Computed values

Q: What does HSE06 give for LaMgPtGe2 (I-4m2)?
A: The DOS within ~0.2 eV of E_F is 0.195 states/eV per atom, the Hill shear modulus is 60.40 GPa, the Young's modulus (Voigt–Reuss–Hill average) is 150.9 GPa, the elastic stiffness coefficient c11 is 168.0 GPa, the elastic stiffness coefficient c12 is 59.91 GPa and the elastic stiffness coefficient c13 is 68.37 GPa.